Computed values

- TaZnGaMg (space group No. 119): MACE-MPA-0 (machine-learned potential) (remark: without LO-TO splitting) ω$_{max}$(Γ) 318 cm⁻¹
- Sr$_4$NF$_5$ (space group No. 71): r2SCAN meta-GGA conduction-band Fröhlich electron–phonon coupling constant 3.02, polaron binding energy for electrons 146 meV, e⁻ polaron eff. mass 0.91 mₑ, Fröhlich coupling constant α for holes 13.6, average LO phonon energy 46 meV
- La$_{11}$Rh$_4$Ag$_9$ (space group No. 65): r2SCAN meta-GGA plasma frequency 2.26 eV, root mean square (RMS) electron velocity on the Fermi surface 2.30 ×10⁵ m/s, interconnect figure of merit ρλ 24.9 ×10⁻¹⁶ Ω m², minimum unscreened plasma frequency 1.72 eV, maximum Drude plasma frequency 2.86 eV, electrical resistivity times electron mean free path (ρ·λ) for transport along the best axis 15.9 ×10⁻¹⁶ Ω m²
- Ba$_6$PtAu$_2$Zn (space group No. 146): r2SCAN meta-GGA density of states at the Fermi energy 0.64 per eV per atom
- LiCdBi (space group No. 62): r2SCAN+rVV10 magnetic moment 0.00 μB per atom
- NpSnCl$_6$ (space group No. 148), 119Sn Mössbauer spectroscopy: r2SCAN meta-GGA δ(Sn) relative to CaSnO$_3$ or SnO$_2$ 4.31 mm/s, quadrupole splitting (QS) at the Sn site 0.03 mm/s, zz component of the Sn electric-field-gradient tensor in its principal axis system -0.34 ×10²¹ V/m², Sn-site field-gradient asymmetry parameter 0.00
- YNbPd$_2$Sn$_2$ (space group No. 31), p-type transport: HSE06 with spin–orbit coupling maximum S²σ/τ at 300 K for abs(S) ≥ 100 μV/K 8.8 ×10¹⁰ W/(m K² s)
- BaLa2Ta2N6 (space group I4/mmm): r2SCAN meta-GGA dω/dP of the highest-frequency phonon 2.3 cm-1/GPa, mode gamma of the highest-energy phonon 0.38, minimum mode Grüneisen parameter γ$_{min}$ (ω ≥ 50 cm-1) 0.38, B 134 GPa
- β-Li3TaO4 (space group C2/c), Ta on Li's site, site 8f at 0.04 0.1 0.13: DD-RSH-CAM (remark: further charges may be stable) (0/−1) acceptor level above the valence band 6.30 eV, (0/−1) acceptor level below the conduction band 1.65 eV, (−1/−3) transition level above the valence band 6.69 eV, (−1/−3) transition level below the conduction band 1.26 eV, (−3/−4) transition level above the valence band 7.33 eV, (−3/−4) transition level below the conduction band 0.62 eV
- La$_6$P$_5$S(010) surface (space group No. 12), 18.9 Å thin film: HSE03 WF 2.90 eV
- Ho$_8$Rh$_5$C$_{12}$ (space group No. 12): r2SCAN meta-GGA elastic constant C$_{11}$ 264 GPa, elastic constant C$_{12}$ 62.1 GPa, elastic constant C$_{13}$ 114 GPa, elastic constant C$_{22}$ 192 GPa, elastic constant C$_{23}$ 65.5 GPa, elastic constant C$_{33}$ 213 GPa
- PrSF (space group No. 129), 600 K: r2SCAN meta-GGA 50% quantile of the κ$_L$-weighted phonon frequency distribution 68 cm⁻¹, 90% quantile of the κ$_L$-weighted phonon frequency distribution 167 cm⁻¹